Simulation summary

| formula | symmetry | theory | result |
|---|---|---|---|
| In5MgLa6 | Cmmm | r²SCAN | La 5d contribution to N(E_F) in states per eV per La atom 0.86; La 4f contribution to N(E_F) in states per eV per La atom 0.071; In 5s contribution to N(E_F) in states per eV per In atom 0.033; In 5p contribution to N(E_F) in states per eV per In atom 0.26 |
| Ga2Ba6N6HI | Pm | r²SCAN | density 4.94 g cm⁻³; decomposition energy (negative if stable) 19 meV/atom; atomisation energy per atom 3.97 eV per atom |
| NdYTe2 | R3m | r²SCAN+rVV10 | average volume per atom 30.4 Å3/atom |
| CuLiF6 | C2/c | r²SCAN+SOC | spin splitting of the valence band 0.00 meV; valence-band linear Rashba/Dresselhaus spin-splitting coefficient 0.00 eV Å; spin splitting of the conduction band 0.00 meV; coefficient α of the linear-in-k spin splitting in the conduction band 0.00 eV Å |